{"compound": "C3H4AgN3", "space_group": "Pna21, #33", "method": "r2SCAN+rVV10 shifted to the HSE06 gap", "na(589 nm)": 1.88, "refractive index along the b axis at 589 nm": 1.90, "refractive index along the c axis at 589 nm": 1.69}
{"compound": "LaZnF5", "space_group": "C2/c", "method": "r2SCAN shifted to the HSE06 gap", "refractive index along the b axis at 589 nm": 1.47, "refractive index along the c axis at 589 nm": 1.48, "refractive index at 589 nm normal to the bc plane": 1.49}
{"compound": "TiCu2Cs2S4", "space_group": "P42/mcm, #132", "method": "r2SCAN+rVV10 shifted to the HSE06 gap", "ordinary refractive index at 589 nm": 2.53, "refractive index along the c axis at 589 nm": 2.28}
{"compound": "TiPb2CsCl8", "space_group": "P-1, #2", "method": "r2SCAN+U+rVV10 shifted to the HSE06 gap", "n(589 nm, E nearly ⊥ ac)": 1.92, "refractive index at 589 nm for light polarized at 33° to a": 1.98, "RI at 589 nm (32° from the c axis)": 1.99}
{"compound": "FeLuPoO6", "space_group": "P-31c, #163", "method": "r2SCAN+U shifted to the HSE06 gap", "ordinary refractive index at 589 nm": 2.30, "refractive index along the c axis at 589 nm": 2.17}
{"compound": "OsTl2CsCl8", "space_group": "P2/m, #10", "method": "r2SCAN+rVV10 shifted to the HSE06 gap", "RI at 589 nm (50° from the c axis)": 1.25, "refractive index along the b axis at 589 nm": 1.89, "refractive index at 589 nm for light polarized at 29° to a": 2.20}
{"compound": "ordered ZnI0.5Cl1.5", "space_group": "Pmm2, #25", "method": "r2SCAN+rVV10 shifted to the HSE06 gap", "na(589 nm)": 1.89, "refractive index along the b axis at 589 nm": 1.98, "refractive index along the c axis at 589 nm": 1.92}
{"compound": "Zn2GdPrAs2O2", "space_group": "P4mm, #99", "method": "r2SCAN shifted to the HSE06 gap", "ordinary refractive index at 589 nm": 3.40, "refractive index along the c axis at 589 nm": 3.11}
{"compound": "Na2Pd3O7", "space_group": "P-1", "method": "r2SCAN shifted to the HSE06 gap", "n(589 nm) at 36° from the b axis": 2.25, "n(589 nm) at 54° from the b axis": 2.74, "RI at 589 nm (17° from the c axis)": 2.75}
{"compound": "Ni5HfO4(BO3)2", "space_group": "Pnma", "method": "r2SCAN+U shifted to the HSE06 gap", "na(589 nm)": 2.01, "refractive index along the b axis at 589 nm": 1.97, "refractive index along the c axis at 589 nm": 1.96}
{"compound": "Ti2Li3Na5S8", "space_group": "C2/c, #15", "method": "r2SCAN shifted to the HSE06 gap", "RI at 589 nm (23° from the c axis)": 2.21, "refractive index along the b axis at 589 nm": 2.23, "refractive index at 589 nm for light polarized at 66° to a": 2.27}
{"compound": "C8H14O4", "space_group": "P21/c, #14", "method": "r2SCAN+rVV10 shifted to the HSE06 gap", "refractive index at 589 nm for light polarized at 37° to a": 1.56, "RI at 589 nm (40° from the c axis)": 1.60, "refractive index along the b axis at 589 nm": 1.62}